Compound & Symmetry & Functional & Remark & Result \\
\hline
alpha-GeSe & Pnma & HSE06 with spin–orbit coupling & - & Seebeck coefficient at zero doping and T = 900 K -418 uV/K \\
Sr3Al2Si2 & Immm & r2SCAN with spin–orbit coupling & The undoped crystal's own electrons and holes change the coefficient by 10 μV/K or more up to 10²¹ per cm³ at 300 K, up to 10²¹ at 600 K and up to 10²¹ at 900 K, and the second set's often at heavier doping and lower temperature too. Those values, of which some even have their sign reversed, hang on the overlap, and on giving electrons and holes the same relaxation time. r2SCAN can close a real gap. HSE06 gives these bands no gap & Seebeck coefficient at zero doping and T = 300 K -2 uV/K; Seebeck coefficient at zero doping and T = 600 K -5 uV/K; Seebeck coefficient at zero doping and T = 900 K -9 uV/K \\